Computed values

Q: What does PBEsol+DMFT give for Nb2PtCo3 [R-3m, #166]?
A: The Sommerfeld parameter γ is 31.788 mJ/(mol K²).

Task: estimate the PBEsol+DMFT result for TaVCN [P6_3mc, #186].
Answer: Sommerfeld parameter γ 5.080 mJ/(mol K²)

Q: What does PBEsol+DMFT give for NbZrTa2N4 [Pmm2, #25]?
A: The Sommerfeld parameter γ is 6.576 mJ/(mol K²).

Q: What does r2SCAN, quasi-harmonic to first order, at constant pressure, with the electrons' part, if any give for Ni3CuGe6 [I4/mmm]?
A: The constant-pressure heat capacity Cp at 300 K computed with the r2SCAN functional is 248 J/(mol K).

Task: estimate the PBEsol+DMFT result for Sr2CuO3 [Immm] (+2% biaxial strain in the (010) plane).
Answer: Sommerfeld parameter γ 3.090 mJ/(mol K²)

Task: estimate the r²SCAN result for Fr2Tl3Pb [C2/c, #15].
Answer: energy above the ground-state hull 27 meV atom⁻¹, D(EF) 0.39 per eV per atom, bare Sommerfeld coefficient 5.58 mJ/(mol K²), ρ 7.65 g/cm^3 and spin-orbit-corrected formation energy per atom -0.212 eV atom⁻¹

Q: What does r²SCAN give for TaFe [R-3m]?
A: The energy above the ground-state hull is 1 meV atom⁻¹, the cohesive energy is 6.40 eV atom⁻¹, the D(EF) is 0.77 per eV per atom, the bare Sommerfeld coefficient is 3.64 mJ/(mol K²), the ρ is 13.51 g/cm^3 and the spin-orbit-corrected formation energy per atom is -0.097 eV atom⁻¹.

Task: estimate the r²SCAN result for melt-quenched amorphous Ca60Al30Ga10 (remark: a learned potential made the glass).
Answer: vibrational entropy at 300 K 4.47 k_B per atom and energy of zero-point motion 27.3 meV atom⁻¹

Task: estimate the r²SCAN result for Sr2Pd5Au12 [R-3m, #166].
Answer: energy above the ground-state hull 10 meV atom⁻¹, cohesive energy 3.80 eV atom⁻¹, D(EF) 0.31 per eV per atom, bare Sommerfeld coefficient 13.7 mJ/(mol K²), ρ 14.08 g/cm^3 and spin-orbit-corrected formation energy per atom -0.372 eV atom⁻¹

Q: What does r2SCAN+rVV10 give for BaAg2Bi2 [I4/mmm]?
A: The energy above the ground-state hull is 66 meV atom⁻¹, the cohesive energy is 3.16 eV atom⁻¹, the D(EF) is 0.43 per eV per atom, the bare Sommerfeld coefficient is 5.10 mJ/(mol K²), the ρ is 8.70 g/cm^3 and the spin-orbit-corrected formation energy per atom is -0.414 eV atom⁻¹.

Task: estimate the r²SCAN result for BaPt3GeSi [Cmcm, #63].
Answer: energy above the ground-state hull 78 meV atom⁻¹, cohesive energy 5.42 eV atom⁻¹, D(EF) 0.38 per eV per atom, bare Sommerfeld coefficient 5.34 mJ/(mol K²), ρ 10.23 g/cm^3 and spin-orbit-corrected formation energy per atom -0.773 eV atom⁻¹

Task: estimate the PBEsol+DMFT result for Ir2Co3PtAl2 [Pmmm, #47].
Answer: Sommerfeld parameter γ 47.752 mJ/(mol K²)